DFT results

When In2GeSiO7 (Cm, monoclinic) is calculated with MACE-MPA-0 (machine-learned potential), the unit cell volume is 284.9 Å³ and the number of atoms in the cell is 22. We ran PET-OMat-S (machine-learned potential) on SiC (P3m1, trigonal) and found that its volume of the unit cell is 104.9 Å³ and its number of atoms in the cell is 10. We ran DFT (PBEsol) on intermetallic Ba3Sn5 (Cmcm, orthorhombic) and found that its cell volume is 1075 Å³, its number of atoms in the cell is 32 and its volume per atom is 33.58 Å³. When PbHg3Se2Te2 (Pm) is calculated with DFT (PBE), the conventional cell volume is 573.7 Å³ and the number of atoms in the cell is 16. We ran PET-OMat-S (machine-learned potential) on V2C (vanadium carbide) (P-3m1, trigonal) and found that its cell volume V (3 atoms) is 32.71 Å³. When intermetallic Sc6FeZn5 (Immm, orthorhombic) is calculated with PET-OMat-S (machine-learned potential), the cell volume V is 435.4 Å³ and the number of formula units Z is 2. We ran r2SCAN meta-GGA on LuInSb2O8 (Cm, monoclinic) and found that its conventional cell volume is 347.4 Å³ and its number of atoms in the cell is 24. When ScTe (scandium telluride) (P63/mmc, hexagonal) is calculated with r2SCAN meta-GGA, the volume of the unit cell (8 atoms) is 203.2 Å³. When Ga2AlPAs2 (P3m1, trigonal) is calculated with GFN1-xTB (tight binding), the conventional cell volume (Z = 1) is 137.0 Å³ and the volume per atom is 22.83 Å³. When Ba3Sr3Ta2N6 (barium strontium tantalum nitride) (Pm, monoclinic) is calculated with PET-MAD-S 1.6+D3(BJ) (machine-learned potential), the unit cell volume (14 atoms) is 302.6 Å³. When intermetallic Au5Cu3 (P4/mmm, tetragonal) is calculated with r2SCAN meta-GGA, the volume of the conventional unit cell is 122.4 Å³ and the number of atoms in the cell is 8. When HfZrTi2Ta4Ge4 (Amm2, orthorhombic) is calculated with HSE06 hybrid DFT, the unit cell volume (24 atoms) is 425.4 Å³. We ran r²SCAN+rVV10 on KCrSe2 (potassium chromium selenide) (R-3m, rhombohedral) and found that its cell volume V (hexagonal axes) is 277.6 Å³, its number of atoms in the cell is 12 and its volume per atom is 23.13 Å³. We ran r2SCAN meta-GGA on Cu23Ag17 (P1) and found that its unit-cell volume is 561.2 Å³, its number of atoms in the cell is 40 and its volume per atom is 14.03 Å³. We ran DFT (PBEsol) on Ge5S6 (C2/m, monoclinic) and found that its conventional cell volume (Z = 2) is 421.6 Å³ and its volume per atom is 19.16 Å³. When intermetallic LiCaTl (Pnma, orthorhombic) is calculated with r2SCAN meta-GGA, the unit cell volume (Z = 4) is 307.7 Å³ and the volume per atom is 25.64 Å³.